Calculated properties

Compound  Space group  Method  Depth of the self-trapped electron's level [eV]  Electron self-trapping energy [eV]
monoclinic Mg2Nb2O7  C2/m, #12  r2SCAN  2.00  0.75